Simulation summary

At the HSE06 + spin-orbit coupling level, conduction electrons in 2H-MoTe2 shows a Seebeck coefficient at 900 K (doping 1e+18 per cm³) of -672 μV/K, a Seebeck coefficient at 900 K (doping 1e+19 per cm³) of -535 μV/K, a Seebeck coefficient at 900 K (doping 1e+20 per cm³) of -340 μV/K and a Seebeck coefficient at 900 K (doping 1e+21 per cm³) of -157 μV/K.